DFT results

Formula & Symmetry & Method & Result \\
\hline
KLiCeS3 & P2_1/m, #11 & r²SCAN+rVV10 & energy above hull 40 meV/atom; cohesive energy 4.48 eV/atom; density 3.07 g/cm³ \\
MgRhF6 & R-3, #148 & DFT-r2SCAN & energy above hull 0.0 meV/atom; cohesive energy 4.06 eV/atom; density 4.10 g/cm³ \\
alpha-PbBiVO5 & - & DFT-r2SCAN & energy above hull 0.0 meV/atom; cohesive energy 4.94 eV/atom; density 7.03 g/cm³; formation energy with spin-orbit coupling -1.846 eV/atom \\
RbVF4·2H2O & C2/c, #15 & r²SCAN+U & energy above hull 0.0 meV/atom; density 2.93 g/cm³ \\
Fr2RbScCl6 & Fm-3m & r²SCAN+rVV10 & energy above hull 6 meV/atom; density 3.87 g/cm³; formation energy with spin-orbit coupling -2.445 eV/atom \\
Mn2F7 & C2/m & r²SCAN+U & energy above hull 30 meV/atom; density 3.37 g/cm³ \\
SrCaNI & R3m, #160 & r²SCAN+rVV10 & energy above hull 14 meV/atom; cohesive energy 3.98 eV/atom; density 4.56 g/cm³; formation energy with spin-orbit coupling -1.367 eV/atom \\
KIrHCl6 & P1, #1 & r²SCAN+rVV10 & energy above hull 44 meV/atom; cohesive energy 3.10 eV/atom; density 3.39 g/cm³; formation energy with spin-orbit coupling -1.032 eV/atom; cohesive energy with spin-orbit coupling 3.01 eV/atom \\